Simulation summary

crystal  space group  case  method  remark  result
Ba$_3$O$_9$Sc$_4$  R-3m  -  r2SCAN  has imaginary modes; without LO-TO splitting  top optical phonon 728 cm⁻¹
AsSbSn$_4$Te$_2$  P2/m  -  r²SCAN+rVV10  -  states at the Fermi level per eV per atom of its element (Te 5s) 0.023; states at the Fermi level per eV per atom of its element (Te 5p) 0.57
AsBeGeP  I2$_1$2$_1$2$_1$  negative charge carriers (e⁻)  HSE06 + SOC  -  Seebeck coefficient at 600 K (doping 1e+18 per cm³) -549 μV/K; Seebeck coefficient at 600 K (doping 1e+19 per cm³) -354 μV/K; Seebeck coefficient at 600 K (doping 1e+20 per cm³) -180 μV/K; Seebeck coefficient at 600 K (doping 1e+21 per cm³) -73 μV/K
NiCu3  R-3m  (10-11) surface, ending in half a plane of Cu over Cu and Ni  r2SCAN  -  work function 4.7 eV